Compound	Symmetry	Theory	Absorption cross section per unit volume of a small sphere in water from 400 to 700 nm [μm²/μm³]	Absorption cross section per unit volume of a small sphere in water from 700 to 1350 nm [μm²/μm³]
LaPdPtZn	R3m	DFT (r2SCAN)	17	5.7
Sc2V2C3	C2/m	DFT (r2SCAN)	16	6.2
Zr2GeTe	R3m	DFT (r2SCAN)	14	5.7
Ir3Pt	R-3m	DFT (r2SCAN)	7.6	1.6
Ba2RhPtGe	P4/nmm	DFT (r2SCAN)	15	8.7
AgSn2Bi	R-3m	r²SCAN+rVV10	8.8	1.3
Zr2Au2In	P4/mbm	DFT (r2SCAN)	14	4.5
SrCu2Sn2	C2/m	DFT (r2SCAN)	16	8.2
Rh2Cm2O7	Fd-3m	DFT (r2SCAN)	4.9	12
Ag3Te2	Ibam	DFT (r2SCAN)	8.4	15
TaAuZn2	P4mm	DFT (r2SCAN)	13	5.0
Li2Au2GaGe	P-6m2	DFT (r2SCAN)	16	3.9
Mg2InSi	P21/m	DFT (r2SCAN)	8.8	4.3
ZrTi2Ni6	P-1	DFT (r2SCAN)	8.1	5.7
YMgNi2	Amm2	DFT (r2SCAN)	17	5.1
Nd2Ni2Al	Immm	DFT (r2SCAN)	16	4.8